DFT results

Crystal & Symmetry & System & Method & Median mean free path Λ of thermal energy carriers [nm] & Median group velocity of heat-carrying phonons [km s⁻¹] & Median heat-carrier lifetime [ps] \\
\hline
Ba$_3$Fe$_2$WO$_9$ & P6$_3$mc & 300 K & r2SCAN+U & 23 & 2.5 & 7.4 \\
L12 Pd$_3$Sn & - & 300 K & r²SCAN & 4.8 & 2.0 & 2.3 \\